Simulation summary

PBEsol run on YPt2Ag3 (Imm2) finished: volume per atom = 18.0 Å^3/atom
r2SCAN+U+rVV10 run on tetragonal O6Pb2Ti (P42/mnm, #136) finished: compression modulus = 178 GPa
r²SCAN run on monoclinic Cd3Hg2 (C2/m, #12) (remark: doubtful: it relaxed to a cell whose proportions differ from the given one's by over 8%) finished: lowest optical phonon frequency at Γ (imaginary shown as negative) = 42.32 cm-1
HSE06 run on orthorhombic AsIn4P3 (Amm2, #38) finished: calculated smallest direct gap = 1.11 eV, calculated fundamental gap including spin–orbit effects = 1.06 eV
MACE-MPA-0 (machine-learned potential) run on tetragonal Co5MnP (P4/mmm, #123) (remark: without LO-TO splitting) finished: top zone-centre optical mode = 381 cm-1
r2SCAN+SOC run on rhombohedral CuK5Sb2 (R-3m, #166), holes (remark: The undoped crystal's own electrons and holes change the coefficient by 10 μV/K or more up to 10¹⁸ per cm³ at 900 K, and the second set's often at heavier doping and lower temperature too. Those values hang on the gap, and on giving electrons and holes the same relaxation time. r2SCAN usually makes a gap too narrow. HSE06 gives these bands a gap of 1.34 eV) finished: Seebeck coefficient α for a doping density of 1e+18/cm³ at 900 K = 704 uV/K, Seebeck coefficient α for a doping density of 1e+19/cm³ at 900 K = 552 uV/K, Seebeck coefficient α for a doping density of 1e+20/cm³ at 900 K = 356 uV/K, Seebeck coefficient α for a doping density of 1e+21/cm³ at 900 K = 172 uV/K
r²SCAN run on monoclinic strontium gallium tantalate (Sr2GaTaO6) (C2/m, #12), at 600 K finished: median MFP of heat-carrying phonons = 1.3 nm, median group velocity of heat-carrying phonons = 2.9 km/s, median phonon scattering time for heat-carrying modes = 0.63 ps
r²SCAN run on hexagonal GeNi6Sb (P-6m2, #187) finished: rms Fermi velocity = 4.35 10⁵ m/s, plasma energy along the a direction = 3.44 eV, plasma frequency along the b axis = 3.44 eV, intraband plasma frequency for c-axis polarisation = 6.15 eV
r²SCAN run on cubic In12La4Pt (Im-3m, #229) finished: shear elastic modulus = 41 GPa, Young's modulus (Y) = 101 GPa
r²SCAN run on monoclinic Ge2Ni3Zr (C2/m, #12) finished: mass per unit volume = 8.25 g/cm3, formation energy with respect to competing phases = 16 meV/atom, E_coh = 5.11 eV per atom, DOS at the Fermi level = 0.51 per eV per atom
r2SCAN shifted to the HSE06 gap run on Bi6ZnO8(SO4)2 (C2) finished: direct absorption edge (α = 1 μm⁻¹) = 4.38 eV, calculated absorption edge offset above Eg = 0.16 eV, direct absorption edge (α = 10 μm⁻¹) = 5.24 eV, direct optical absorption coefficient α at λ = 589 nm = 0.00 per μm, ideal solar cell efficiency for a 0.5 μm thick absorber with direct absorption only = 0.0 %
PBEsol run on tetragonal CuOSeY (P4/nmm, #129), at 2.5 GPa finished: lowest optical phonon frequency at Γ (imaginary shown as negative) = 70.51 cm-1, direction-averaged optical dielectric constant = 8.160, static refractive index n(0) averaged over directions = 2.857
r2SCAN+rVV10 run on rhombohedral C12H12CrO6 (R3c, #161) finished: chromium 3d occupation number per atom = 5.3, chromium 3d band centre (filled states only, valence band top at zero) = -1.25 eV, hydrogen 1s occupation number per atom = 0.6, hydrogen 1s band centre (filled states only, valence band top at zero) = -6.10 eV, carbon 2p occupation number per atom = 2.6, carbon 2p band centre (filled states only, valence band top at zero) = -5.95 eV
r²SCAN run on hexagonal AlC2Cr4Si (P-6m2, #187) finished: D(EF) = 0.43 per eV per atom
r2SCAN+rVV10 run on a-La2O3–TiO2–SiO2 (24.2 mol% La2O3, 46 mol% TiO2, 29.8 mol% SiO2) (remark: a learned potential made the glass; this method failed its lab check; its conductivities tend to be low) finished: vibrational thermal conductivity at 100 K in the Allen–Feldman model = 0.385 W/m·K, vibrational thermal conductivity at 150 K in the Allen–Feldman model = 0.526 W/m·K, vibrational thermal conductivity at 200 K in the Allen–Feldman model = 0.624 W/m·K, vibrational thermal conductivity at 250 K in the Allen–Feldman model = 0.694 W/m·K, vibrational thermal conductivity at 400 K in the Allen–Feldman model = 0.808 W/m·K, vibrational thermal conductivity at 500 K in the Allen–Feldman model = 0.845 W/m·K
r2SCAN+rVV10 run on CdI2-type nickel dioxide, zinc replacing nickel, 11.1% Zn finished: M_tot per cell = 2 μB, maximum atom-resolved spin moment = 0.286 μB